GGA-PBE predicts that platinum silicide (PtSi) (space group P213) has a unit-cell volume (8 atoms) of 122.3 Å³ and a volume per atom of 15.29 Å³.
PBEsol+D3(BJ) gives wurtzite magnesium telluride (space group P63mc) a unit-cell volume of 131.2 Å³ and a number of formula units Z of 2.
r2SCAN meta-GGA predicts that Mn2RhGe2 (space group Pmma) has a unit-cell volume of 155.0 Å³, a number of formula units Z of 2 and a volume per atom of 15.50 Å³.
r2SCAN+U gives LiCr2F6 (space group Cccm) a unit-cell volume (Z = 4) of 464.8 Å³.
BEEF-vdW gives magnesium sulfide (MgS) (space group P42/mnm) a unit-cell volume (Z = 4) of 193.1 Å³.
GGA-PBEsol predicts that HInO2 (space group Pmn21) has a unit-cell volume (Z = 2) of 79.56 Å³ and a volume per atom of 9.945 Å³.
SevenNet-0 (machine-learned potential) gives Cu7Pb (space group Fm-3m) a unit-cell volume of 448.9 Å³ and a number of atoms in the cell of 32.
GGA-PBEsol gives LaZnAl2Si (space group I4mm) a unit-cell volume of 189.5 Å³, a number of atoms in the cell of 10 and a volume per atom of 18.95 Å³.
PET-OMat-S+D3(BJ) (machine-learned potential) gives GeSi2O6 (space group C2) a unit-cell volume (18 atoms) of 233.6 Å³ and a volume per atom of 12.98 Å³.
r2SCAN+SOC predicts that AuMg5 (space group P-62m) has a unit-cell volume (Z = 1) of 118.5 Å³.
r2SCAN meta-GGA predicts that CaSn3Se2S2 (space group P4/mmm) has a unit-cell volume of 205.5 Å³ and a number of formula units Z of 1.
GGA-PBEsol gives TiPt3SiGe (space group P-6m2) a unit-cell volume of 88.69 Å³ and a number of atoms in the cell of 6.
GGA-PBE gives HfZrGeTiO8 (space group I-4) a unit-cell volume (24 atoms) of 259.6 Å³.
r2SCAN+U gives Cr4O5(OH)3 (space group Cm) a unit-cell volume (30 atoms) of 245.1 Å³.
r2SCAN meta-GGA gives CuMoO3 (space group P-1) a unit-cell volume (10 atoms) of 115.0 Å³ and a volume per atom of 11.50 Å³.
rev-vdW-DF2 predicts that TiSn3S3Se5 (space group P3m1) has a unit-cell volume (12 atoms) of 288.7 Å³.
HSE06 hybrid DFT gives CoMoN2 (space group P63/mmc) a unit-cell volume of 76.35 Å³ and a number of formula units Z of 2.
GGA-PBEsol gives MnFe2Al (space group P4/mmm) a unit-cell volume (4 atoms) of 46.29 Å³.
r2SCANh predicts that MnP-type PtGe (space group Pnma) has a unit-cell volume (8 atoms) of 130.1 Å³.
r2SCAN meta-GGA gives FeRh (space group P4/nmm) a unit-cell volume (12 atoms) of 160.6 Å³ and a volume per atom of 13.38 Å³.
r2SCAN meta-GGA gives scandium monoboride (ScB) (space group R-3m) a unit-cell volume (hexagonal axes, Z = 12) of 328.6 Å³.
GGA-PBEsol gives zinc-blende ZnSe a unit-cell volume of 178.6 Å³ and a number of formula units Z of 4.
r2SCAN+rVV10 predicts that Bi3Te (space group Pmm2) has a unit-cell volume (Z = 1) of 134.9 Å³ and a volume per atom of 33.72 Å³.
GGA-PBE gives CaMoO4 (space group I41/amd) a unit-cell volume of 369.0 Å³, a number of atoms in the cell of 24 and a volume per atom of 15.37 Å³.